First-principles data

1. Tl6SeI2Br2 (space group C2/m): r²SCAN+rVV10 E_f -0.68 eV per atom
2. La1 S6 Sb1 Ti1 (space group P-1, No. 2): r²SCAN+rVV10 E_f -1.24 eV per atom